Simulation summary

Na2O [P42/mnm] by DFT (r2SCAN) -> unit cell volume 98.02 Å³, number of atoms in the cell 6
In2AlPSbAs [Pm] by PET-OMAD-S (machine-learned potential) -> unit cell volume 327.8 Å³, number of formula units Z 2
Tl2PrScTe4 [P2/m] by r2SCAN+rVV10 -> unit cell volume 270.4 Å³, number of formula units Z 1
tetragonal Ga2Ni2Ca [#129] by WC -> unit cell volume (Z = 2) 163.1 Å³
tetragonal SnCr3P [#113] by MACE-MPA-0 (machine-learned potential) -> unit cell volume (10 atoms) 153.9 Å³, volume per atom 15.39 Å³
CsCl-type CuPd by DFT (PBE) -> unit cell volume (2 atoms) 27.40 Å³
tetragonal ordered SnS0.5Se0.25Te0.25 [#99] by SevenNet-0 (machine-learned potential) -> unit cell volume (8 atoms) 225.9 Å³
orthorhombic Bi2Cu3Co3 [#38] by DFT (PBEsol) -> unit cell volume (16 atoms) 235.7 Å³, volume per atom 14.73 Å³
trigonal ordered Si0.5Ge0.25Sn0.25 [#156] by PET-OMat-S (machine-learned potential) -> unit cell volume 198.6 Å³, number of atoms in the cell 8, volume per atom 24.82 Å³
YZrAs [I4/mmm] by DFT (r2SCAN) -> unit cell volume (Z = 4) 266.2 Å³
monoclinic aluminium niobate (AlNbO4) [#4] by DFT (PBEsol) -> unit cell volume (Z = 2) 117.3 Å³, volume per atom 9.772 Å³
tetragonal ordered Sc0.875Al0.125N [#123] by PBE0 -> unit cell volume 175.7 Å³, number of atoms in the cell 16, volume per atom 10.98 Å³
hcp lutecium by DFT (PBE) -> unit cell volume 58.16 Å³, number of atoms in the cell 2, volume per atom 29.08 Å³
monoclinic NpLiK2Se4 [#10] by r2SCAN+rVV10 -> unit cell volume (8 atoms) 219.3 Å³
ZnIr [Pm-3m] by DFT (LDA) -> unit cell volume (Z = 1) 26.02 Å³
monoclinic hafnium dioxide [#14] by DFT (LDA) -> unit cell volume 132.4 Å³, number of formula units Z 4
triclinic ZrCCl8 [#2] by DFT (r2SCAN) -> unit cell volume (20 atoms) 604.4 Å³, volume per atom 30.22 Å³
tetragonal Bi5InEu2 [#139] by hybrid DFT (HSE06) (remark: not the ground state) -> unit cell volume 491.3 Å³, number of formula units Z 2
orthorhombic germanium diphosphide (GeP2) [#62] by DFT (r2SCAN) -> unit cell volume 544.1 Å³, number of formula units Z 8, volume per atom 22.67 Å³
trigonal LiRbGeF6 [#149] by BEEF-vdW -> unit cell volume (9 atoms) 148.4 Å³
TiTa2C3 [P-3m1] by DFT (r2SCAN) -> unit cell volume (Z = 1) 64.86 Å³
rhombohedral Au3Sr [#166] by PET-OMat-S (machine-learned potential) -> unit cell volume (hexagonal axes) 296.7 Å³, number of atoms in the cell 12
orthorhombic lithium orthogermanate (Li4GeO4) [#63] by DFT (PBEsol) -> unit cell volume (Z = 4) 356.6 Å³, volume per atom 9.905 Å³
monoclinic Rb2GeCl4F2 [#12] by r2SCAN+rVV10 -> unit cell volume 434.7 Å³, number of formula units Z 2